We ran MACE-MPA-0 (machine-learned potential) on Be3Fe (space group P4/mmm, no. 123) (remark: not the ground state) and found that its unit-cell volume is 32.54 Å³, its number of formula units Z is 1 and its volume per atom is 8.134 Å³.
We ran DFT-r2SCAN on Y3AmGe3 (space group R3c) and found that its unit cell volume (hexagonal axes, Z = 6) is 1054 Å³.
We ran DFT-PBEsol on SrTeH2F4 (space group P-1) and found that its unit-cell volume is 174.0 Å³ and its number of formula units Z is 1.
We ran r2SCAN+U on FeMnSr2O6 (space group P4/mmm, no. 123) and found that its unit cell volume is 112.6 Å³ and its number of atoms in the cell is 10.
When Ru4WTi5 (space group P4/mmm, no. 123) is calculated with PET-OMat-S (machine-learned potential), the unit cell volume is 149.1 Å³ and the number of formula units Z is 1.
We ran DFT-r2SCAN on AlOCl (space group Pca21, no. 29) and found that its volume of the unit cell is 230.0 Å³ and its number of atoms in the cell is 12.
When Al (space group Immm, no. 71) is calculated with DFT-r2SCAN, the cell volume V is 1543 Å³ and the number of atoms in the cell is 90.
We ran AM05 on TaOF2 (space group P4/mmm, no. 123) and found that its unit cell volume (4 atoms) is 63.86 Å³.
We ran SCAN on wurtzite AlAs (space group P63mc, no. 186) and found that its unit cell volume (4 atoms) is 91.20 Å³.
We ran DFT-r2SCAN on LaPd6Al12 (space group R-3m) and found that its volume of the unit cell (hexagonal axes) is 970.1 Å³ and its number of formula units Z is 3.
We ran DFT-r2SCAN on V5Ge2B (space group I4/mcm, no. 140) and found that its cell volume is 396.8 Å³, its number of atoms in the cell is 32 and its volume per atom is 12.40 Å³.
When BeB2Se4 (space group I-4) is calculated with DFT-r2SCAN, the conventional cell volume is 238.8 Å³ and the number of formula units Z is 2.